DFT results

PuAl3 (Pm-3m), neutral Al vacancy, 32-atom cell, Pu-rich
functional: r2SCAN meta-GGA
remark: doubtful: it includes the strain energy of another functional's geometry
defect formation energy: 0.99 eV

TiCoNi2Si2 (P2_1/m), neutral V_Ni (4-fold site), 24 atoms per supercell, pure elements as reference
functional: MACE-MPA-0 (machine-learned potential)
defect formation energy: 1.65 eV

Mn5Si3-type Y5Si3, neutral V_Si, μ_Si at the Si-rich limit
functional: r2SCAN meta-GGA
defect formation energy: 3.16 eV

In6N2PAs3 (P1), neutral P_N (site 2 of 2), 24 atoms per supercell, pure elements as reference
functional: r2SCAN+SOC
remark: doubtful: it includes the strain energy of another functional's geometry
defect formation energy: -1.35 eV

FeRh4 (I4/mmm), neutral Rh vacancy (next to 12 Rh), 25-atom cell, Rh-rich
functional: DFT (PBEsol)
remark: not the ground state
defect formation energy: 2.02 eV

MgIrRhAl (F-43m), neutral Ir-on-Mg antisite, 32-atom cell, from the pure elements
functional: r2SCAN+D3(BJ)-ATM
remark: doubtful: it includes the strain energy of another functional's geometry
defect formation energy: 2.09 eV

YSc2Cu (Cmcm), neutral Sc_Y, 32 atoms per supercell, pure elements as reference
functional: DFT (PBEsol)
defect formation energy: 0.18 eV

AgSn2Sb3 (Cc), neutral V_Sb (site 3 of 3), 36 atoms per supercell, pure elements as reference
functional: SG4
remark: doubtful: it includes the strain energy of another functional's geometry
defect formation energy: 0.70 eV

InHf3N2 (P6_3/mmc), neutral V_In, μ_In at the In-rich limit
functional: r2SCAN meta-GGA
defect formation energy: 2.95 eV

Cs2AuBr7 (I4/mmm), neutral Br_i, 30 atoms per supercell, pure elements as reference
functional: r2SCAN+rVV10
remark: doubtful: the cell, or its vacuum, may be too small for this result
defect formation energy: 1.05 eV

Ti3O3N2 (Cmcm), neutral V_Ti, 4c site (0, 0.2, 0.25), under Ti-rich conditions
functional: r2SCAN meta-GGA
defect formation energy: 8.72 eV

MgNi (P6_3/mmc), neutral Mg_Ni, nickel-rich, 36 atoms/cell
functional: DFT-LDA
remark: doubtful: it includes the strain energy of another functional's geometry
defect formation energy: 0.79 eV

Mg5In (Cmmm), neutral In_Mg (site 3 of 3), indium-rich, 36 atoms/cell
functional: GAM
remark: doubtful: it includes the strain energy of another functional's geometry
defect formation energy: -0.11 eV

Y2Sc2Ge2N (I4/mmm), neutral C_i, 35 atoms per supercell, pure elements as reference
functional: DFT (PBEsol)
defect formation energy: 1.14 eV

Mg2ZrRh (C2/m), neutral Zr vacancy, 32-atom cell, from the pure elements
functional: PET-OMAD-S (machine-learned potential)
defect formation energy: 1.96 eV

LiCaP3O9 (P-1), neutral V_Ca, μ_Ca at the Ca-rich limit
functional: r2SCAN meta-GGA
defect formation energy: 12.90 eV

NbCr (Pm-3m), neutral Cr_Nb, chromium-rich, 32 atoms/cell
functional: r2SCAN-L
remark: doubtful: it includes the strain energy of another functional's geometry
defect formation energy: 0.67 eV

Sc3Au2CuZn3 (P31m), neutral Sc_Au, 27 atoms per supercell, pure elements as reference
functional: PET-MAD-S 1.6 (machine-learned potential)
remark: doubtful: it relaxed to a cell whose proportions differ from the given one's by over 8%
defect formation energy: 2.85 eV

CuHg2InSe4 (Pmn21), neutral Cu vacancy, Cu-rich
functional: r2SCAN meta-GGA
defect formation energy: 0.69 eV

In3Ga4As2Sb5 (P1), neutral V_Sb (site 4 of 5), 28 atoms per supercell, pure elements as reference
functional: WC
remark: doubtful: it includes the strain energy of another functional's geometry
defect formation energy: 2.32 eV

ordered Hg0.5Cd0.5O (C2/m), neutral V_Hg, μ_Hg at the Hg-rich limit
functional: r2SCAN meta-GGA
defect formation energy: 2.68 eV

MgZn3SeTe3 (Pmm2), neutral Mg_i, 32 atoms per supercell, pure elements as reference
functional: PET-OMat-S (machine-learned potential)
defect formation energy: 0.92 eV

Zr2V3Pt (P6_3/mmc), neutral vanadium on the Zr site, 36 atoms per supercell, pure elements as reference
functional: DFT (PBEsol)
defect formation energy: 1.13 eV

ZrTa2Al4 (I4/mmm), neutral V_Ta, 28 atoms per supercell, pure elements as reference
functional: OFR2
remark: doubtful: it includes the strain energy of another functional's geometry
defect formation energy: 2.58 eV